Formula	Space group	Case	Method	Result
BeZn3Te4	I-42m	point defect Li_Be	HSE06	(0/1-) acceptor level above the valence band 0.07 eV; (0/1-) acceptor level below the conduction band 2.72 eV
AuLaBaSeS2	Cmcm	point defect H_i	HSE06	(1+/1-) transition level above the valence band 1.61 eV; (1+/1-) transition level below the conduction band 0.82 eV